DFT results

With HSE06 + spin-orbit coupling, we obtain for holes in the valence band of orthorhombic VIn3O7 (space group Cmcm, No. 63) a thermopower S with 1e+18 carriers/cm³ at 900 K of 820 μV K⁻¹, a thermopower S with 1e+19 carriers/cm³ at 900 K of 622 μV K⁻¹, a thermopower S with 1e+20 carriers/cm³ at 900 K of 424 μV K⁻¹ and a thermopower S with 1e+21 carriers/cm³ at 900 K of 232 μV K⁻¹. Calculations on holes in the valence band of hexagonal SnZnLa (space group P63/mmc, No. 194) with HSE06 + spin-orbit coupling yield a thermopower S with 1e+18 carriers/cm³ at 900 K of -37 μV K⁻¹, a thermopower S with 1e+19 carriers/cm³ at 900 K of -37 μV K⁻¹, a thermopower S with 1e+20 carriers/cm³ at 900 K of -36 μV K⁻¹ and a thermopower S with 1e+21 carriers/cm³ at 900 K of 4 μV K⁻¹. Calculations on n-type conduction in monoclinic Ag2SiSe3 (space group P21/c, No. 14) with r2SCAN + spin-orbit coupling yield a thermopower S with 1e+18 carriers/cm³ at 900 K of -423 μV K⁻¹, a thermopower S with 1e+19 carriers/cm³ at 900 K of -234 μV K⁻¹ and a thermopower S with 1e+20 carriers/cm³ at 900 K of -97 μV K⁻¹. With HSE06 + spin-orbit coupling, we obtain for holes in the valence band of monoclinic Be2Ge2As3P (space group C2, No. 5) a thermopower S with 1e+18 carriers/cm³ at 900 K of 612 μV K⁻¹, a thermopower S with 1e+19 carriers/cm³ at 900 K of 416 μV K⁻¹, a thermopower S with 1e+20 carriers/cm³ at 900 K of 234 μV K⁻¹ and a thermopower S with 1e+21 carriers/cm³ at 900 K of 97 μV K⁻¹. With HSE06 + spin-orbit coupling, we obtain for holes in the valence band of half-Heusler SnRhTa a thermopower S with 1e+18 carriers/cm³ at 900 K of 844 μV K⁻¹, a thermopower S with 1e+19 carriers/cm³ at 900 K of 650 μV K⁻¹, a thermopower S with 1e+20 carriers/cm³ at 900 K of 453 μV K⁻¹ and a thermopower S with 1e+21 carriers/cm³ at 900 K of 267 μV K⁻¹. Calculations on n-type conduction in trigonal Ag2SrTe2 (space group P-3m1, No. 164) with HSE06 + spin-orbit coupling yield a thermopower S with 1e+18 carriers/cm³ at 900 K of -396 μV K⁻¹, a thermopower S with 1e+19 carriers/cm³ at 900 K of -209 μV K⁻¹ and a thermopower S with 1e+20 carriers/cm³ at 900 K of -87 μV K⁻¹. With HSE06 + spin-orbit coupling, we obtain for holes in SrLaScO4 (space group Cmc21) a thermopower S with 1e+18 carriers/cm³ at 900 K of 822 μV K⁻¹, a thermopower S with 1e+19 carriers/cm³ at 900 K of 624 μV K⁻¹, a thermopower S with 1e+20 carriers/cm³ at 900 K of 426 μV K⁻¹ and a thermopower S with 1e+21 carriers/cm³ at 900 K of 235 μV K⁻¹. With r2SCAN + spin-orbit coupling, we obtain for electrons in rhombohedral CsGeBr3 (space group R3m) a thermopower S with 1e+18 carriers/cm³ at 900 K of -610 μV K⁻¹, a thermopower S with 1e+19 carriers/cm³ at 900 K of -416 μV K⁻¹, a thermopower S with 1e+20 carriers/cm³ at 900 K of -245 μV K⁻¹ and a thermopower S with 1e+21 carriers/cm³ at 900 K of -115 μV K⁻¹.